Simulation summary

Within r2SCAN meta-GGA, Ga2AsSb (P3m1, trigonal) (under 4 GPa) is found to have a change in volume of -5.724 %.

Within r2SCAN meta-GGA, Ta6Mo (I4/mmm, tetragonal) (under 6 GPa) is found to have a change in volume of -2.670 %.